Calculated properties

Within PET-MAD corrected by r²SCAN, by classical dynamics at 300 K, GeTa4O12 [I-4] (temperature: 1200) is found to have a linear thermal expansion at 300 K in dynamics under a potential corrected by DFT of 4.2 10⁻⁶/K.
Within PET-MAD corrected by r²SCAN, by classical dynamics at 300 K, Th2O(PO4)2 [C2/m] (temperature: 1200) is found to have a linear thermal expansion at 300 K in dynamics under a potential corrected by DFT of -2.2 10⁻⁶/K.
Within PET-MAD corrected by r²SCAN, by classical dynamics at 300 K, calcite LuBO3 [R-3c] (temperature: 1200) is found to have a linear thermal expansion at 300 K in dynamics under a potential corrected by DFT of 5.2 10⁻⁶/K.